| crystal | symmetry | system | functional | remark | result | experiment |
|---|---|---|---|---|---|---|
| monoclinic SnCaBa$_2$Te$_4$ | P2/m | - | HSE06 | - | calculated smallest direct band-gap energy E$_g$,dir 2.35 eV; calculated band gap with SOC 1.96 eV; calculated direct gap E$_g$,dir with spin-orbit coupling included 2.21 eV | - |
| orthorhombic In$_2$Te$_3$ (indium(III) telluride) | Imm2 | structure relaxed with r2SCAN+rVV10 | HSE06 with spin-orbit coupling | - | calculated smallest direct band-gap energy E$_g$,dir 0.85 eV | In2Te3 (F-43m): smallest direct gap 1.14 eV (298 K) |
| monoclinic Al(HPO$_4$)(H$_2$PO$_4$)·4H$_2$O | P2$_1$ | - | HSE06 | - | calculated smallest direct band-gap energy E$_g$,dir 7.69 eV; calculated band gap with SOC 7.67 eV | - |
| Ba2B6O9(OH)4 | P21 | - | r²SCANh | - | calculated smallest direct band-gap energy E$_g$,dir 6.98 eV | - |
| AuVCl6 | R-3 | - | r²SCAN+U+rVV10 | - | calculated smallest direct band-gap energy E$_g$,dir 1.48 eV | - |
| tetragonal ZnIn$_2$Se$_4$ (zinc indium selenide) | I$\bar{4}$ | - | HSE06 | - | calculated smallest direct band-gap energy E$_g$,dir 1.95 eV; calculated band gap with SOC 1.80 eV; calculated direct gap E$_g$,dir with spin-orbit coupling included 1.80 eV | smallest direct gap 1.82 eV (thiogallate, 300 K, optical), band gap 1.82 eV (defect chalcopyrite, 298 K) |
| monoclinic C$_{12}$H$_{14}$CdCl$_2$N$_2$ | P2$_1$/c | - | HSE06 | - | calculated smallest direct band-gap energy E$_g$,dir 5.00 eV; calculated band gap with SOC 4.73 eV | - |
| C12H7N2O7Pr | Cc | - | HSE06 | 4f levels left out | calculated smallest direct band-gap energy E$_g$,dir 3.04 eV | - |
| EuHfF7 | P21 | - | HSE06 | - | calculated smallest direct band-gap energy E$_g$,dir 5.12 eV | - |
| tetragonal Na$_2$Rb$_2$TeSe | P4mm | - | HSE06 | - | calculated smallest direct band-gap energy E$_g$,dir 2.81 eV; calculated band gap with SOC 2.54 eV; calculated direct gap E$_g$,dir with spin-orbit coupling included 2.57 eV | - |
| orthorhombic Si$_2$C$_5$ | Pna2$_1$ | - | HSE06 | - | calculated smallest direct band-gap energy E$_g$,dir 2.13 eV | - |
| rhombohedral BaNi$_2$As$_2$O$_8$ | R$\bar{3}$ | - | HSE06 | - | calculated smallest direct band-gap energy E$_g$,dir 4.89 eV | - |